Pb4AsP3 [P-3, no. 147], temperature: 600, bands: hse06, carriers: holes, doping: 19 / strained cells' levels (r²SCAN, without spin-orbit coupling) / valence-band deformation potential 1.4 eV
Ge4SeS3 [P-1] / strained cells' levels (r²SCAN, without spin-orbit coupling) / valence-band deformation potential 1.7 eV
PbCu2O2 [C2/c], temperature: 600, bands: hse06, carriers: holes, doping: 19 / strained cells' levels (r²SCAN, without spin-orbit coupling) / valence-band deformation potential 1.3 eV
CuHgCdInTe4 [I-4, no. 82], temperature: 600, bands: hse06, carriers: holes, doping: 19 / strained cells' levels (r²SCAN, without spin-orbit coupling) / valence-band deformation potential 2.3 eV